Calculated properties

Within PBE+U, monoclinic Cr$_2$VCa$_4$O$_{10}$ in Cm, monoclinic (remark: another spin order may be lower) is found to have a net moment per formula unit of 5.00 μB. Within r2SCAN meta-GGA, Sr7HfN6 in Pbcn is found to have a net moment of 0.00 μB per formula unit. Within HSE06+D3(BJ), orthorhombic SnCuO$_3$ in Pmma, orthorhombic (remark: another spin order may be lower) is found to have a magnetic moment of 1.0 μB per formula unit. Within vdW-DF3-opt2, 3R-MoS$_2$ is found to have a net magnetic moment of 0.00 μB/formula unit.